Formula; Space group; System; Functional; Cleavage energy [J/m^2]
NiClI; R3m; 2D sheet, 2-layer slab; PET-OMat-S+D3(BJ) (machine-learned potential); 0.35
TaNbMo2O11; R3m; 2D sheet, 1 ML; PBE+D3(BJ); 0.47
NbSSe; P-3m1; 2D sheet, 3-layer slab; PBE+D3(BJ); 0.56
In2SeS; P3m1; 2D sheet, 3-layer slab; MACE-MPA-0+D3(BJ) (machine-learned potential); 0.29
ScSbSe2Te; R3m; 2D sheet, 1 ML; optB88-vdW; 0.40
GeSSe; P3m1; 2D sheet, 2-layer slab; DFT-LDA; 0.20
TiS2; P-3m1; 2D sheet, 2-layer slab; PBE+D3(BJ); 0.56
InSb3Se3Te3; Pm; 2D sheet, 2-layer slab; PET-OMat-S+D3(BJ) (machine-learned potential); 0.41